formula & symmetry & case & theory & remark & result \\
\hline
RuRhTe$_4$ & P2$_1$/c & - & r2SCAN & - & closest atom–atom distance 2.649 Å \\
HP2-SiS2 & P21/c & holes & HSE06 + SOC & - & 900 K Seebeck coefficient when doped to 1e+18 carriers per cubic centimeter 803 μV/K; 900 K Seebeck coefficient when doped to 1e+19 carriers per cubic centimeter 604 μV/K; 900 K Seebeck coefficient when doped to 1e+20 carriers per cubic centimeter 406 μV/K; 900 K Seebeck coefficient when doped to 1e+21 carriers per cubic centimeter 212 μV/K \\
rhombohedral RbYS$_2$(10$\bar{1}$4) grown on cubic TiCoSb(110) & - & - & r²SCAN+rVV10 with HSE06 band edges & - & valence-band edge of RbYS$_2$ above that of TiCoSb -1.74 eV; conduction-band edge of RbYS$_2$ above that of TiCoSb 0.0782 eV \\
LaAsSe & Pnma & - & r²SCAN+rVV10 & - & average volume of lanthanum atoms by Bader partitioning 20.9 Å3; average volume of arsenic atoms by Bader partitioning 25.6 Å3; average volume of selenium atoms by Bader partitioning 29.9 Å3 \\
wurtzite InP & P63mc & interstitial P, in the growth that favours it most & r²SCAN+rVV10 with HSE06 band edges & further charges may be stable & formation energy with the Fermi level at midgap 2.75 eV \\
FeS & Cmme & calculated at 300 K & r²SCAN+rVV10 & - & median group velocity of heat-carrying phonons along the direction of highest thermal conductivity 2.9 km/s; median τ of heat-carrying phonons along the κ$_{max}$ direction 20 ps \\
Ba$_3$SrGe$_2$ & Ibam & - & r2SCAN & - & E above hull 54 meV atom⁻¹; E$_{coh}$ per atom 3.21 eV per atom; density ρ 4.53 g/cc \\
LaPdIn4 & Cmcm & - & r²SCAN+rVV10 & - & bulk modulus 75 GPa \\